Task: estimate the r²SCAN+rVV10 result for trigonal La₂O₃(0001) deposited on Ni(111) (remark: an idealized interface; this method failed its lab check).
Answer: static (relaxed-ion) inverse interfacial capacitance -0.9 m²/F and ΔEOT (relaxed ions) -0.3 Å

Task: estimate the r²SCAN+rVV10 result for tetragonal ZrO₂(001) deposited on Ta(100) (remark: an idealized interface; this method failed its lab check).
Answer: static (relaxed-ion) inverse interfacial capacitance -0.7 m²/F and ΔEOT (relaxed ions) -0.2 Å

Q: What does r²SCAN+rVV10 give for Ca(OH)₂(0001) deposited on Pd(111) (remark: an idealized interface; this method failed its lab check)?
A: The static (relaxed-ion) inverse interfacial capacitance is -8.8 m²/F and the ΔEOT (relaxed ions) is -3.0 Å.